| Compound | Symmetry | Theory | Remark | Result |
|---|---|---|---|---|
| Cs4AgAuSb2 | C2/m | r2SCAN+rVV10 shifted to the HSE06 gap | - | calculated E_onset − Eg 0.20 eV; direct optical absorption onset E_onset at 10 μm⁻¹ 2.13 eV; 589 nm absorption coefficient due to k-conserving transitions 6.0 per μm; ideal solar cell efficiency η (thickness L = 0.5 μm, direct absorption) 22.9 % |
| NbSeS | P63mc | r2SCAN+rVV10 | - | Nb–S nearest-neighbor distance 2.48 Å; Nb–Se nearest-neighbor distance 2.61 Å |
| ScNi5Al7 | Imm2 | DFT (r2SCAN) | metallic, and in good metals electrons carry most of the heat | Pugh ratio (K/G) 1.58; longitudinal wave speed cL 7.31 km/s; transverse elastic wave velocity vt 4.28 km/s; mean sound speed 4.75 km/s; ΘD 596 K; amorphous limit of the lattice thermal conductivity 1.6 W m⁻¹ K⁻¹ |
| Cs2BiInBr6 | P21/c | r2SCAN+rVV10 | - | Bi–Br nearest-neighbor distance 2.87 Å; In–Br nearest-neighbor distance 3.08 Å; Cs–Br nearest-neighbor distance 3.64 Å |